Within r2SCAN with HSE06 band edges, magnesium incorporated on the copper sublattice (MgCu) in delafossite LaCuO2 is found to have a unpaired electrons (charge +1) of 0.00, a unpaired electrons (charge 0) of 1, a unpaired electrons (charge -1) of 0.00 and a unpaired electrons (charge -3) of 0.00.